Simulation summary

With r2SCAN+rVV10, we obtain for amorphous 57SiO$_{2}$–43CaO (mol%) (remark: a learned potential made the glass) a vibrational entropy at 300 K of 2.04 k_B per atom and a zero-point energy per atom of 87.7 meV per atom.
With r2SCAN+rVV10, we obtain for amorphous 68SiO$_{2}$–32CaO (mol%) (remark: a learned potential made the glass) a vibrational entropy at 300 K of 1.95 k_B per atom and a zero-point energy per atom of 92.6 meV per atom.
Calculations on amorphous 61.1HfO$_{2}$–22.1TiO$_{2}$–11.6SiO$_{2}$–5.3Y$_{2}$O$_{3}$ (mol%) with r2SCAN+rVV10 (remark: a learned potential made the glass) yield a vibrational entropy at 300 K of 2.27 k_B per atom and a zero-point energy per atom of 72.9 meV per atom.
With r2SCAN+rVV10, we obtain for amorphous Si54H46 at 1.704 g/cm³ (remark: a learned potential made the glass) a vibrational entropy at 300 K of 1.79 k_B per atom and a zero-point energy per atom of 128 meV per atom.
With r2SCAN+rVV10, we obtain for amorphous 55.6ZrO$_{2}$–33.3TiO$_{2}$–11.1La$_{2}$O$_{3}$ (mol%) (remark: a learned potential made the glass) a vibrational entropy at 300 K of 2.36 k_B per atom and a zero-point energy per atom of 67.2 meV per atom.
Calculations on amorphous As$_{13}$Te$_{56}$S$_{31}$ with r2SCAN+rVV10 (remark: a learned potential made the glass) yield a vibrational entropy at 300 K of 5.30 k_B per atom and a zero-point energy per atom of 25.2 meV per atom.
With r2SCAN+rVV10, we obtain for amorphous Hf$_{0.77}$Si$_{0.23}$O$_{1.24}$N$_{0.507}$ (remark: a learned potential made the glass) a vibrational entropy at 300 K of 2.29 k_B per atom and a zero-point energy per atom of 76.5 meV per atom.
With r2SCAN+rVV10, we obtain for amorphous Ge$_{10}$Se$_{90}$ (remark: a learned potential made the glass) a vibrational entropy at 300 K of 5.23 k_B per atom and a zero-point energy per atom of 25.5 meV per atom.
With r2SCAN+rVV10, we obtain for amorphous 75ZnO–25In$_{2}$O$_{3}$ (mol%) (remark: a learned potential made the glass) a vibrational entropy at 300 K of 2.81 k_B per atom and a zero-point energy per atom of 58.0 meV per atom.
With r2SCAN+rVV10, we obtain for amorphous 65B$_{2}$O$_{3}$–35Na$_{2}$O (mol%) (remark: a learned potential made the glass) a vibrational entropy at 300 K of 1.92 k_B per atom and a zero-point energy per atom of 110 meV per atom.
Calculations on amorphous Fe$_{74}$B$_{16}$Zr$_{10}$ with r²SCAN (remark: a learned potential made the glass) yield a vibrational entropy at 300 K of 3.22 k_B per atom and a zero-point energy per atom of 44.8 meV per atom.
Calculations on amorphous Ge$_{36}$Sb$_{32}$Te$_{32}$ with r2SCAN+rVV10 (remark: a learned potential made the glass) yield a vibrational entropy at 300 K of 5.40 k_B per atom and a zero-point energy per atom of 21.7 meV per atom.
Calculations on amorphous Si$_{0.7}$Ba$_{0.2}$La$_{0.1}$O$_{1.361}$N$_{0.259}$ with r2SCAN+rVV10 (remark: a learned potential made the glass) yield a vibrational entropy at 300 K of 2.12 k_B per atom and a zero-point energy per atom of 90.4 meV per atom.
Calculations on amorphous P2O5 with r2SCAN+rVV10 (remark: a learned potential made the glass) yield a vibrational entropy at 300 K of 1.88 k_B per atom and a zero-point energy per atom of 105 meV per atom.
With r2SCAN+rVV10, we obtain for amorphous 78HfO$_{2}$–22SiO$_{2}$ (mol%) (remark: a learned potential made the glass) a vibrational entropy at 300 K of 2.29 k_B per atom and a zero-point energy per atom of 75.4 meV per atom.
Calculations on amorphous Ta53Bi47 oxide with r2SCAN+rVV10 (remark: a learned potential made the glass) yield a vibrational entropy at 300 K of 2.92 k_B per atom and a zero-point energy per atom of 62.0 meV per atom.
With r2SCAN+rVV10, we obtain for amorphous Ge60Bi34Si6 oxide (remark: a learned potential made the glass) a vibrational entropy at 300 K of 2.63 k_B per atom and a zero-point energy per atom of 71.3 meV per atom.
Calculations on amorphous Sb22Te32Se24S22 with r2SCAN+rVV10 (remark: a learned potential made the glass) yield a vibrational entropy at 300 K of 5.33 k_B per atom and a zero-point energy per atom of 23.6 meV per atom.
Calculations on amorphous In36Zn36Sn28 oxide with r2SCAN+rVV10 (remark: a learned potential made the glass) yield a vibrational entropy at 300 K of 2.66 k_B per atom and a zero-point energy per atom of 61.9 meV per atom.
Calculations on amorphous Ge$_{37}$Sb$_{14}$Te$_{49}$ with r2SCAN+rVV10 (remark: a learned potential made the glass) yield a vibrational entropy at 300 K of 5.57 k_B per atom and a zero-point energy per atom of 20.4 meV per atom.
With r²SCAN, we obtain for amorphous Co$_{82}$Hf$_{18}$ (remark: a learned potential made the glass; some cells are partly ordered) a vibrational entropy at 300 K of 3.91 k_B per atom and a zero-point energy per atom of 32.7 meV per atom.
Calculations on amorphous Al54K25Si16Sr5 oxide with r2SCAN+rVV10 (remark: a learned potential made the glass) yield a vibrational entropy at 300 K of 2.20 k_B per atom and a zero-point energy per atom of 83.0 meV per atom.
Calculations on amorphous 58.6TiO$_{2}$–36.6ZrO$_{2}$–4.7Al$_{2}$O$_{3}$ (mol%) with r2SCAN+rVV10 (remark: a learned potential made the glass) yield a vibrational entropy at 300 K of 2.06 k_B per atom and a zero-point energy per atom of 74.2 meV per atom.
With r2SCAN+rVV10, we obtain for amorphous 36ZrO$_{2}$–35SiO$_{2}$–23HfO$_{2}$–6TiO$_{2}$ (mol%) (remark: a learned potential made the glass) a vibrational entropy at 300 K of 2.10 k_B per atom and a zero-point energy per atom of 81.0 meV per atom.
With r²SCAN, we obtain for amorphous Fe$_{56}$B$_{35}$P$_{9}$ (remark: a learned potential made the glass) a vibrational entropy at 300 K of 2.57 k_B per atom and a zero-point energy per atom of 61.8 meV per atom.
Calculations on amorphous B$_{45}$Si$_{39}$H$_{16}$ (1.946 g/cc) with r2SCAN+rVV10 (remark: a learned potential made the glass) yield a vibrational entropy at 300 K of 1.48 k_B per atom and a zero-point energy per atom of 116 meV per atom.
With r2SCAN+rVV10, we obtain for amorphous Ge37Te56Se7 (remark: a learned potential made the glass) a vibrational entropy at 300 K of 5.51 k_B per atom and a zero-point energy per atom of 21.3 meV per atom.
With r2SCAN+rVV10, we obtain for amorphous Si$_{37}$Ge$_{10}$Te$_{53}$ (remark: a learned potential made the glass) a vibrational entropy at 300 K of 4.61 k_B per atom and a zero-point energy per atom of 33.6 meV per atom.
Calculations on amorphous 84HfO$_{2}$–16TiO$_{2}$ (mol%) with r2SCAN+rVV10 (remark: a learned potential made the glass) yield a vibrational entropy at 300 K of 2.38 k_B per atom and a zero-point energy per atom of 68.8 meV per atom.
Calculations on amorphous Hf38La33Si29 oxide with r2SCAN+rVV10 (remark: a learned potential made the glass) yield a vibrational entropy at 300 K of 2.47 k_B per atom and a zero-point energy per atom of 73.2 meV per atom.
Calculations on amorphous 54.3Y$_{2}$O$_{3}$–18.1Sc$_{2}$O$_{3}$–15.5ZrO$_{2}$–12.1HfO$_{2}$ (mol%) with r2SCAN+rVV10 (remark: a learned potential made the glass) yield a vibrational entropy at 300 K of 2.44 k_B per atom and a zero-point energy per atom of 62.2 meV per atom.
With r2SCAN+rVV10, we obtain for amorphous 71SiO$_{2}$–29Al$_{2}$O$_{3}$ (mol%) (remark: a learned potential made the glass) a vibrational entropy at 300 K of 1.66 k_B per atom and a zero-point energy per atom of 98.9 meV per atom.